First-principles data

1. Au2GeBi [No. 166]: r2SCAN absorptive part of the interband relative permittivity at 3 eV 8.1, absorptive part of the interband relative permittivity at 5 eV 3.5
2. RbSbS2 [P-1], electrons: HSE06 + SOC Seebeck coefficient at 900 K and a carrier concentration of 1e+18 cm⁻³ -739 μV K⁻¹, Seebeck coefficient at 900 K and a carrier concentration of 1e+19 cm⁻³ -540 μV K⁻¹, Seebeck coefficient at 900 K and a carrier concentration of 1e+20 cm⁻³ -342 μV K⁻¹, Seebeck coefficient at 900 K and a carrier concentration of 1e+21 cm⁻³ -144 μV K⁻¹
3. Sc2ZrPd3 [No. 123]: LDA calculated band gap E_g 0.00 eV
4. Rh4Zn [No. 87]: r2SCAN elastic modulus c16 -31.3 GPa
5. BeSiP2 [No. 38]: PET-OMat-S (machine-learned potential) volume per atom 16.8 A^3/atom
6. GaSnAsO6 [P-31c]: r2SCAN bulk modulus K 222 GPa
7. Sc5SnTe5 [No. 12]: r²SCAN+rVV10 maximum ρλ over the transport axes 44.7 ×10⁻¹⁶ Ω m²
8. Co2Cu3 [No. 166]: HSE06 formation enthalpy 0.00 eV per atom
9. CsCdP3O6 [R3]: MACE-MPA-0 (machine-learned potential) volume per atom 18.5 A^3/atom
10. monoclinic CoGe: r2SCAN mass density 8.43 g/cc, decomposition energy ΔE_d (compound minus competing phases) 58 meV/atom, cohesive energy of the solid 4.35 eV per atom, DOS(E_F) 0.48 per eV per atom; vs lab value: density 8.24 g/cm³ (Ni3Sn4 type, pycnometric)
11. Cu2C5NH4SCl [No. 7]: r²SCAN shifted to the HSE06 gap n (λ = 589 nm, E at 35° to a) 1.93, n(589 nm) at 32° from c 2.13, refractive index at 589 nm for light polarized along b 2.40
12. CoPuO4 [No. 65]: r²SCAN+U magnetic moment 0.00 Bohr magnetons per atom